cadmium telluride (001) with a ScNi2Ga overlayer by r2SCAN meta-GGA → interface energy 0.05 J/m²
InGaP2(110) with a hafnium nitride overlayer by r2SCAN meta-GGA → interface energy 1.28 J/m²
Nb3Au2 on c-BN(110) by r2SCAN meta-GGA → interface energy 3.63 J/m²
silicon(110) with a Sr5Si3 overlayer, with interfacial Pt by r2SCAN meta-GGA → interface energy -0.29 J/m²
VIr on β-Ga2O3(001) by r2SCAN meta-GGA → interface energy 0.12 J/m²
β-Ga2O3(100) with a tungsten carbide overlayer by r2SCAN meta-GGA → interface energy 2.04 J/m²
diamond(001) with a niobium monoboride overlayer by r2SCAN meta-GGA → interface energy 4.38 J/m²
germanium(111) with a ScRe2 overlayer by r2SCAN meta-GGA → interface energy 0.27 J/m²
K on ZnTe(110) by r2SCAN meta-GGA → interface energy -2.11 J/m²
aluminum antimonide (001) with an AuGa2 overlayer by r2SCAN meta-GGA → interface energy 0.45 J/m²
Pd3Sn on ZnO(10-10) by r2SCAN meta-GGA → interface energy 1.42 J/m²
CaSi2 on CdTe(001) by r2SCAN meta-GGA → interface energy -0.89 J/m²